1. Hf2InC MAX phase (P63/mmc): DFT (PBE) unit cell volume 142.6 Å³, number of formula units Z 2
2. ErTeF (P4/nmm): DFT (r2SCAN) unit cell volume 126.2 Å³, number of atoms in the cell 6
3. intermetallic Pd<sub>13</sub>Zn<sub>3</sub> (I4/mmm): DFT (r2SCAN) unit cell volume (Z = 2) 468.2 Å³, volume per atom 14.63 Å³
4. rock-salt calcium selenide: DFT (r2SCAN) unit cell volume (Z = 4) 209.7 Å³
5. scandium indium titanium selenide Sc<sub>3</sub>In<sub>3</sub>TiSe<sub>8</sub> (R-3m): PET-OMAD-S+D3(BJ) (machine-learned potential) unit cell volume (hexagonal axes, 45 atoms) 1042 Å³
6. HfRhNiCu (Pmmm): GAM unit cell volume 57.64 Å³, number of atoms in the cell 4
7. La4Pt3Au (Pmm2): DFT (PBEsol) unit cell volume 198.9 Å³, number of formula units Z 1
8. magnesium beryllium selenide MgBeSe<sub>2</sub> (I-42d): DFT (r2SCAN) unit cell volume (Z = 4) 341.3 Å³